Computed values

At the r2SCAN+rVV10 level, C15H12AgF3N4O3S (P-1) shows an energy above hull of 295 meV/atom, a cohesive energy of 4.94 eV/atom and a density of 1.91 g/cm³.